DFT results

r2SCAN meta-GGA run on ordered Ta₀.₅Nb₀.₅C in Pmm2 finished: unit-cell volume = 92.56 Å³, number of atoms in the cell = 8
HSE06 hybrid DFT run on anatase titanium(IV) oxide finished: unit-cell volume (Z = 4) = 135.9 Å³
DFT (PBEsol) run on SrSnPbTe3 in Imm2 finished: volume of the conventional unit cell = 405.0 Å³, number of formula units Z = 2, volume per atom = 33.75 Å³
r²SCAN+rVV10 run on Bi₂ZrS₅ in C2/m finished: cell volume = 434.1 Å³, number of atoms in the cell = 16
DFT-LDA run on BeHg₃Te₄ in I-42m finished: unit cell volume = 480.4 Å³, number of formula units Z = 2, volume per atom = 30.02 Å³
rev-vdW-DF2 run on Ti₂S₃Se in Pm finished: unit cell volume = 118.4 Å³, number of formula units Z = 1
r2SCAN meta-GGA run on ZnTlAlSe3Te in P1 finished: cell volume = 195.6 Å³, number of atoms in the cell = 7
DFT (PBEsol) run on La₂Al₂O₂Se₃S in Pmc2₁ finished: volume of the conventional unit cell (20 atoms) = 379.2 Å³
DFT (PBEsol) run on Nb₂As₃ in C2/m finished: unit cell volume = 371.6 Å³, number of formula units Z = 4
r2SCAN meta-GGA run on Ta5Nb5Mo2 in C2/m finished: unit cell volume (24 atoms) = 421.4 Å³, volume per atom = 17.56 Å³
r2SCAN meta-GGA run on CaMnBeAs₂ in P3m1 finished: cell volume V = 98.60 Å³, number of atoms in the cell = 5
r2SCAN meta-GGA run on BaW2Te5 in P-1 finished: cell volume V (Z = 2) = 505.0 Å³, volume per atom = 31.56 Å³
r2SCAN meta-GGA run on Zr2NiP in P21/m finished: unit-cell volume = 133.6 Å³, number of formula units Z = 2
r2SCAN meta-GGA run on BaZn₂As₂ in P-3m1 finished: unit-cell volume = 120.4 Å³, number of formula units Z = 1
DFT (PBEsol) run on CsRbHfBr₆ in I-4 finished: unit cell volume (18 atoms) = 611.3 Å³
rev-vdW-DF2 run on Ta₂InAl in I-4m2 finished: volume of the conventional unit cell = 146.2 Å³, number of formula units Z = 2
r2SCAN meta-GGA run on MgPb2SnSe3S in Pm finished: volume of the conventional unit cell = 211.1 Å³, number of formula units Z = 1
PET-OMat-S (machine-learned potential) run on Ba₁₂Sr₁₀CaMg in C2/m finished: unit cell volume (Z = 2) = 2731 Å³
DFT (PBEsol) run on YSc₅N₆ in P-3m1 finished: unit-cell volume = 140.3 Å³, number of atoms in the cell = 12, volume per atom = 11.69 Å³
r2SCAN meta-GGA run on Sc₂BiSbO₈ in Cmmm finished: unit cell volume = 296.5 Å³, number of formula units Z = 2
DFT-LDA run on B19 VPt finished: volume of the conventional unit cell (Z = 2) = 53.89 Å³
r2SCAN meta-GGA run on ZrFe3Zn9 in C2/m finished: unit cell volume (Z = 2) = 369.7 Å³
r2SCAN meta-GGA run on Li5Sr3CuSi3O12 in P21 finished: volume of the conventional unit cell = 541.0 Å³, number of formula units Z = 2, volume per atom = 11.27 Å³
DFT (PBEsol) run on In3GaPAs3 in Pmm2 finished: unit-cell volume (8 atoms) = 208.8 Å³, volume per atom = 26.10 Å³